Calculated properties

[LDA] HgCd2SSe2 (space group Cm, monoclinic): frequency of the lowest Γ-point optical mode (negative values denote imaginary frequencies) = 29.46 cm^-1
[PET-OMAD-S (machine-learned potential)] Mg3Cu2In intermetallic (space group P4/mmm, tetragonal): frequency of the lowest Γ-point optical mode (negative values denote imaginary frequencies) = 64.35 cm^-1
[r²SCAN] ottemannite (ditin trisulfide), [010] axis strained uniaxially by +0.5%: frequency of the lowest Γ-point optical mode (negative values denote imaginary frequencies) = 27.39 cm^-1
[r²SCAN+D3(BJ)] SnZrS2Te2 (space group Cm): frequency of the lowest Γ-point optical mode (negative values denote imaginary frequencies) = 39.01 cm^-1
[GGA-PBEsol] Sr2AuO2Br (space group R-3m, rhombohedral): frequency of the lowest Γ-point optical mode (negative values denote imaginary frequencies) = 53.70 cm^-1, average high-frequency dielectric constant = 3.984, directionally averaged long-wavelength refractive index = 1.996, birefringence n∥ − n⊥ relative to the optic axis = -0.003
[r²SCAN+D3(BJ)] hafnium zirconium bromide HfZr3Br8 (space group R3m, rhombohedral), in the HfZr3Cl8 lattice: frequency of the lowest Γ-point optical mode (negative values denote imaginary frequencies) = 112.8 cm^-1
[PET-OMat-S (machine-learned potential)] Al3Mo2Cu intermetallic (space group P4/mmm, tetragonal): frequency of the lowest Γ-point optical mode (negative values denote imaginary frequencies) = 81.11 cm^-1
[CHGNet 0.3.0 (machine-learned potential)] Cr2Mn intermetallic (space group Cmcm, orthorhombic), (010) biaxial strain, ε∥ = +1.6%, ε⊥ = 0: frequency of the lowest Γ-point optical mode (negative values denote imaginary frequencies) = 27.44 cm^-1